Computed values

Q: What does HSE06 give for Bi14O20(SO4) in Cm?
A: The volume of the conventional unit cell is 1336 Å³, the number of formula units Z is 2 and the volume per atom is 17.13 Å³.

Task: estimate the WC result for RbCl$_{2}$F in P4/mmm.
Answer: volume of the conventional unit cell (Z = 1) 106.1 Å³ and volume per atom 26.53 Å³

Q: What does r2SCAN give for Ba$_{2}$C in Fm$\bar{3}$m?
A: The volume of the conventional unit cell is 345.2 Å³ and the number of atoms in the cell is 12.

Task: estimate the r2SCAN+D4 result for RbMg4Sb3 in R-3m.
Answer: volume of the conventional unit cell (hexagonal axes, 24 atoms) 747.3 Å³ and volume per atom 31.14 Å³

Q: What does GAM give for IrSi2 in Pnnm?
A: The volume of the conventional unit cell (6 atoms) is 88.97 Å³.

Task: estimate the SevenNet-l3i5 (machine-learned potential) result for cubic TiF$_{3}$.
Answer: volume of the conventional unit cell 61.58 Å³, number of formula units Z 1 and volume per atom 15.40 Å³

Task: estimate the r2SCAN result for α-NaMnO$_{2}$ in C2/m.
Answer: volume of the conventional unit cell (8 atoms) 85.84 Å³

Task: estimate the r2SCAN+D3(BJ) result for AuAlNI in R3m.
Answer: volume of the conventional unit cell (hexagonal axes, 12 atoms) 246.1 Å³ and volume per atom 20.51 Å³

Q: What does r2SCAN give for PdCuAu2 in Fm-3m?
A: The volume of the conventional unit cell (Z = 4) is 248.5 Å³.

Q: What does r2SCAN+D4 give for S4I in P21?
A: The volume of the conventional unit cell is 631.0 Å³ and the number of formula units Z is 4.

Q: What does r2SCAN+rVV10 give for Ti$_{2}$TaBi in P4/nmm?
A: The volume of the conventional unit cell (Z = 2) is 166.3 Å³ and the volume per atom is 20.79 Å³.

Q: What does PBEsol give for PbSnAs$_{2}$ in R3m?
A: The volume of the conventional unit cell (hexagonal axes) is 354.9 Å³, the number of atoms in the cell is 12 and the volume per atom is 29.57 Å³.

Task: estimate the rev-vdW-DF2 result for HgScF$_{3}$ in Pm$\bar{3}$m.
Answer: volume of the conventional unit cell (Z = 1) 74.95 Å³

Q: What does B3LYP give for SnSi15S32 in I-4?
A: The volume of the conventional unit cell (96 atoms) is 2343 Å³.

Task: estimate the PBEsol result for SrPbZrRuO$_{6}$ in Pmmm.
Answer: volume of the conventional unit cell 129.9 Å³ and number of atoms in the cell 10

Task: estimate the r2SCAN result for SrBiO$_{3}$ in C2/m.
Answer: volume of the conventional unit cell (20 atoms) 312.2 Å³

Task: estimate the HSE06+D3 result for Hf2SeS5 in Pm.
Answer: volume of the conventional unit cell (8 atoms) 161.6 Å³ and volume per atom 20.20 Å³

Task: estimate the r2SCAN+rVV10 result for ZnHg2S2Se in C2.
Answer: volume of the conventional unit cell (Z = 2) 274.4 Å³ and volume per atom 22.86 Å³

Q: What does r2SCAN give for Bi$_{2}$B$_{4}$O$_{6}$Se$_{3}$ in P$\bar{3}$?
A: The volume of the conventional unit cell is 267.9 Å³, the number of atoms in the cell is 15 and the volume per atom is 17.86 Å³.

Q: What does PET-OMAD-S (machine-learned potential) give for RbRu4O8 in I4/m?
A: The volume of the conventional unit cell is 310.2 Å³ and the number of formula units Z is 2.

Task: estimate the r2SCAN+SOC result for ordered WSi$_{0.75}$Ge$_{1.25}$ in Imm2.
Answer: volume of the conventional unit cell 346.5 Å³ and number of atoms in the cell 24

Task: estimate the r2SCAN+rVV10 result for MoAs2Te2 in P3m1.
Answer: volume of the conventional unit cell (Z = 1) 129.2 Å³

Q: What does SevenNet-l3i5+D3(BJ) (machine-learned potential) give for ScTaCl$_{8}$ in P2?
A: The volume of the conventional unit cell is 266.0 Å³, the number of atoms in the cell is 10 and the volume per atom is 26.60 Å³.

Task: estimate the r2SCAN+U+rVV10 result for RbCaFe$_{2}$I$_{8}$ in P1.
Answer: volume of the conventional unit cell 492.1 Å³ and number of formula units Z 1